Simulation summary

AgSb(SO4)2 in R-3 by r²SCAN => shear modulus 17.1 GPa, Young's modulus 45.6 GPa, Poisson ratio 0.33, density 4.55 g/cm³, hydrostatic bulk modulus 42.5 GPa, universal anisotropy index 1.1
Be4ZrTi in Immm, +1% biaxial strain in the (001) plane by r²SCAN => lattice constant a 3.762 Å, lattice constant b 6.195 Å, lattice constant c 6.538 Å, density 3.818 g/cm³, mean distance to the nearest neighbour 2.309 Å, shortest distance from Ti to its first shell of neighbours 2.594 Å
Ba3Ag4Ge4 in Immm by r²SCAN => formation energy -0.42 eV per atom
Au3AgZn4 in R-3m, +2.25% shear strain between [0001] and [11-20] by HSE03 => calculated band gap 0.00 eV
ZnIBr2 in P1 by r²SCAN+rVV10 => electron density of states mass 6.5 m_e, effective density of conduction states at 300 K 4.1e+20 per cm³, distance to the next conduction band 1.94 eV, hole mass 2.5 m_e, hole density of states mass 4.4 m_e, effective density of valence states at 300 K 2.3e+20 per cm³
GeP3 (germanium triphosphide) in Pmm2 by r²SCAN => permittivity at 633 nm (ε1) 11, permittivity at 633 nm (ε2) 24
Ca5B3O9F in Cm, -1.5% uniaxial deformation along [010] by r²SCAN => longest distance from F to its first shell of neighbours 2.451 Å, mean transverse strain 0.409 %
TeO2 in C2/c, electrons by r²SCAN with spin–orbit coupling => Seebeck coefficient at 900 K (doping 1e+18 per cm³) -665 μV/K, Seebeck coefficient at 900 K (doping 1e+19 per cm³) -468 μV/K, Seebeck coefficient at 900 K (doping 1e+20 per cm³) -277 μV/K, Seebeck coefficient at 900 K (doping 1e+21 per cm³) -129 μV/K
YbPd(110)/YScO3(001) interface by r²SCAN+rVV10 with HSE06 band edges (remark: this method failed a lab check: a barrier's change between two metals on one substrate) => electron barrier 2.56 eV, hole barrier 3.75 eV
C10H9NO6Zn in P-1 by r²SCAN+rVV10 => volume 9.4 Å³ per atom
TlGdS2 in R-3m by r²SCAN+rVV10 => Curie Weiss temperature -17 K
CuGeAsS in R3m, holes by HSE06 with spin–orbit coupling => Seebeck coefficient at 300 K (doping 1e+18 per cm³) 485 μV/K, Seebeck coefficient at 300 K (doping 1e+19 per cm³) 288 μV/K, Seebeck coefficient at 300 K (doping 1e+20 per cm³) 117 μV/K, Seebeck coefficient at 300 K (doping 1e+21 per cm³) 31 μV/K
NaPbGaF6 in P312 by HSE => calculated band gap 6.25 eV
YMg11In in C2/m by r²SCAN => interband ε2 (3 eV) 6.5, interband ε2 (5 eV) 1.4
SnHg2TeSSe in P21, at 2 GPa by GGA-PBEsol => density 8.801 g/cm³, mean distance to the nearest neighbour 2.702 Å, shortest distance from S to its first shell of neighbours 2.581 Å, longest distance from S to its first shell of neighbours 2.941 Å, change in volume -20.84 %
La5Mg4Ga in P4/mmm by r²SCAN => net magnetic moment 0.04 μB per atom
ullmannite-type PdSbS in P2_13 by HSE => calculated band gap 0.00 eV
YRu4B4 in I41/acd by GGA-PBEsol => superconducting gap 0.98 meV, gap spread 32 %, London penetration depth 110 nm, coherence length 21 nm, Sommerfeld coefficient with phonon enhancement 31 mJ/(K² mol of formula units), states of both spins at Fermi level 0.86 per eV per atom
CsMnS3 in P-1, at 300 K by r²SCAN+rVV10 => median speed (heat carriers along the best direction) 1.3 km/s, median lifetime (heat carriers along the best direction) 3.1 ps
C3H5ClN2Se in P21/c by r²SCAN+rVV10 => volume 12.5 Å³ per atom
Nb2CuCS2 in P3m1, under biaxial strain of -0.5% in the (11-20) plane by GGA-PBEsol (remark: without LO-TO splitting) => highest zone-center phonon frequency 650 cm⁻¹
Y3In in P6_3/mmc by r²SCAN => absorption of a small sphere in water (400 to 700 nm) 21 μm²/μm³, absorption of a small sphere in water (700 to 1350 nm) 5.7 μm²/μm³
KSbO3 (potassium metaantimonate) in Fd-3m by r²SCAN => electrons per atom (filled shells, K 3p) 6.0, band centre from the valence band top (filled shells, K 3p) -11.50 eV, electrons per atom (filled shells, Sb 5s) 0.7, band centre from the valence band top (filled shells, Sb 5s) -7.94 eV, electrons per atom (filled shells, Sb 5p) 1.1, band centre from the valence band top (filled shells, Sb 5p) -4.39 eV
ReIrSi2 in P21, (10-2) surface by r²SCAN => surface energy 2.12 J/m²